Simulation summary

Sc₃CuIn₂ (No. 123)
functional: r2SCAN
worst-axis ρ_0λ: 73.6 ×10⁻¹⁶ Ω m²

RbLaS₂ (No. 166), holes
functional: HSE06+SOC
Seebeck coefficient (1e+18 cm⁻³ doping, 300 K): 568 μV/K
Seebeck coefficient (1e+19 cm⁻³ doping, 300 K): 375 μV/K
Seebeck coefficient (1e+20 cm⁻³ doping, 300 K): 217 μV/K
Seebeck coefficient (1e+21 cm⁻³ doping, 300 K): 127 μV/K

HgZnTe₂ (No. 115), (112)-oriented surface, Te-terminated, with HgZn beneath, from the bulk band edges
functional: HSE06
valence band maximum below the vacuum level: 5.3 eV

Sr₂DyRuO₆ (No. 14), at T = 600 K
functional: r2SCAN
median MFP of heat-carrying phonons: 11 nm
median phonon group velocity (heat-carrying modes): 2.8 km s⁻¹
median heat-carrier lifetime: 3.5 ps

La₂NiGa (No. 11)
functional: r2SCAN
reflectivity for light of wavelength 450 nm: 52 %
reflectivity for light of wavelength 550 nm: 55 %
reflectivity for light of wavelength 633 nm: 54 %
reflectivity for light of wavelength 650 nm: 55 %

Y₆HfS₈ (No. 225)
functional: HSE06
computed bandgap: 0.0 eV

tetragonal AgInSe₂, Se on the In site, growth conditions most conducive to defect formation
functional: r2SCAN+rVV10 with HSE06 band edges
midgap formation energy: 1.63 eV

YGa2Al (Pnma)
functional: r2SCAN
average Bader charge of Y: 1.61 e
average Bader charge of Ga: -1.36 e
average Bader charge of Al: 1.12 e

Mn7FeO10Cl3 (Fm-3m)
functional: r2SCAN+U
effective density of states in the valence band at 300 K: 1.1e+21 cm⁻³
energy offset ΔE to the next same-spin valence band: 0.00 eV
absolute VBM↑–VBM↓ separation: 0.44 eV

epsilon-Bi₂O₃ (No. 56), electrons in the conduction band
functional: HSE06+SOC
Seebeck coefficient (1e+18 cm⁻³ doping, 600 K): -543 μV/K
Seebeck coefficient (1e+19 cm⁻³ doping, 600 K): -347 μV/K
Seebeck coefficient (1e+20 cm⁻³ doping, 600 K): -169 μV/K
Seebeck coefficient (1e+21 cm⁻³ doping, 600 K): -61 μV/K

GaAlB₂N₄ (No. 160), +2% (0001) biaxial strain, out-of-plane dimension fixed
functional: mBEEF
strain energy: 11.46 meV per atom
average in-plane stress (tensile positive): 12.02 GPa

BaSn₂S₃ (No. 164)
functional: PET-MAD-S 1.6 (machine-learned potential)
lowest q = 0 optical phonon frequency ν_opt (minus sign if imaginary): -45.03 cm⁻¹